Computed values

With DFT-r2SCAN, we obtain for the (101̄3) hexagonal ZrMoN₂ surface (P6₃/mmc) a work function of 3.2 eV.

Calculations on the (110) surface of B2 NiGa (Pm-3m) (ending in NiGa over NiGa) with DFT-r2SCAN yield a work function of 4.8 eV.

With DFT-PBEsol, we obtain for the (110) surface of Hf3ZrRh2 (P4/mmm) (6.9 Å film) a work function of 4.0 eV.

With DFT (LDA), we obtain for the (100) tetragonal TiTa surface (P4/nmm) (14.7 Å thick layer) a work function of 3.8 eV.

Calculations on the (001) tetragonal LaRu₂Si₂ surface (I4/mmm) (top layer La, then Si) with DFT-r2SCAN yield a work function of 2.1 eV.

Calculations on the (001) tetragonal Ti₄N₅ surface (I4/m) (top layer Ti₄N₅, then Ti₄N₅) with DFT-r2SCAN yield a work function of 3.9 eV.

With DFT-r2SCAN, we obtain for the (211) A15 Ta₃Sn surface (top layer Ta, then TaSn) a work function of 4.0 eV.

With DFT-HSE06, we obtain for the (100) tetragonal VNi₂Ga surface (I4/mmm) (3.9 Å thick layer) a work function of 4.8 eV.

With DFT-r2SCAN, we obtain for the (0001) hexagonal MnPtGa surface a work function of 3.8 eV.

With DFT-r2SCAN, we obtain for the (110) surface of Mo3Ni20B6 (Imm2) (no spin) a work function of 5.0 eV.

With DFT-r2SCAN, we obtain for the (110) cubic Nb₆RuPd surface (Pm3̄) (top layer a half layer of Nb, then 2 Nb and RuPd) a work function of 3.9 eV.

Calculations on the (110) surface of Mn2CoSb (F-43m) (4.2 Å film) with SCAN+rVV10 yield a work function of 4.2 eV.

Calculations on the (100) tetragonal AuCuIn surface (I4mm) (8.5 Å thick layer) with MS-B86bl yield a work function of 4.1 eV.

With r2SCAN+rVV10, we obtain for the (0001) surface of CoSe2 (P-3m1) (no spin) a work function of 5.8 eV.

Calculations on the (01-12) surface of Mn2TiV3(PO4)6 (R3) (ending in half a plane of Mn over 2 O) with DFT-r2SCAN yield a work function of 6.2 eV.

Calculations on the (211) surface of FeZn7 (Fm-3m) with DFT-r2SCAN yield a work function of 4.3 eV.